Computed values

Task: estimate the r²SCAN result for MgIrPdAl (space group No. 216).
Answer: real permittivity ε′ at 633 nm -8.9 and imaginary relative permittivity (2nk) at 633 nm 13